Computed values

crystal & symmetry & case & theory & remark & result \\
\hline
GaTm4S3 & I4/mmm, no. 139 & - & r2SCAN+rVV10 & - & enthalpy of formation -1.93 eV per atom \\
Pd3Mn2Mg & P2/m, no. 10 & - & DFT (r2SCAN) & - & worst-axis ρ0λ 38.3 ×10⁻¹⁶ Ω m² \\
SnSSe & P63mc & - & DFT (LDA) & doubtful: it relaxed to a cell whose proportions differ from the given one's by over 8% & incompressibility 50 GPa \\
Au2Ag6Sb & Immm & (010) surface, 8.7 Å film & DFT (r2SCAN) & - & N(E) within ~0.2 eV of EF 0.278 states/eV per atom \\
HfY2LaO & P4/mmm, no. 123 & - & DFT (PBEsol) & - & resistivity ρ at 300 K 50.1 micro-ohm cm \\
MgMnP2O7 & P-1 & - & r2SCAN+U & - & electric field gradient Vzz at Mg 0.74 ×10²¹ V/m²; asymmetry parameter of the electric field gradient at Mg 0.20; abs(CQ) for Mg 3.55 MHz; highest ν_NQR(Mg) 1.06 MHz; electric field gradient Vzz at Mn 7.47 ×10²¹ V/m²; asymmetry parameter of the electric field gradient at Mn 0.09 \\
GaZr4C3 & P63/mmc, no. 194 & - & DFT (r2SCAN) & - & average volume per atom 15.1 Å3/atom \\
Ca3Te2Se & Immm, no. 71 & at a temperature of 300 K & r2SCAN+rVV10 & - & frequency at 50% cumulative lattice thermal conductivity for 100 nm grains 68 1/cm; frequency at 90% cumulative lattice thermal conductivity for 100 nm grains 108 1/cm \\
AuY4AsSe2 & P2/m, no. 10 & +0.8% strain applied along the [010] axis & DFT (r2SCAN) & - & cell parameter a 7.117 angstrom; b lattice parameter 4.089 angstrom; c-axis length 7.211 angstrom; crystallographic density Dx 6.571 g/cc; average distance from each atom to its closest neighbor 2.898 angstrom; shortest Au–neighbor distance in the first coordination shell 2.897 angstrom \\
amorphous B48Al29P14Si9 oxide & - & - & DFT (r2SCAN) & a learned potential made the glass & εs 4.267 \\
Zn11NiY & C2/m, no. 12 & - & DFT (r2SCAN) & - & L* value 81; a* 2; CIE b* -2; CIELAB chroma C* 3 \\
HgLi2GeO4 & I-42m, no. 121 & - & hybrid DFT (HSE06) & - & calculated band-gap energy 2.54 eV \\
ZnBa2O3 & C2/c, no. 15 & - & DFT (r2SCAN) & - & high-frequency dielectric constant ε∞ (r2SCAN) 4.03 \\
CoW & Pmma, no. 51 & - & BLYP & - & N(E) within ~0.2 eV of EF 0.855 states/eV per atom; mean Fermi velocity ⟨vF⟩ 3.897 10⁵ m/s \\
strontium thiogallate & Fddd, no. 70 & - & B3LYP & - & enthalpy of formation -1.36 eV per atom \\
Ga2Ca2Se2S3 & P-3m1, no. 164 & at a temperature of 300 K & r2SCAN+rVV10 & - & wavenumber below which vibrational modes carry 50% of the heat current 63 1/cm; wavenumber below which vibrational modes carry 90% of the heat current 121 1/cm \\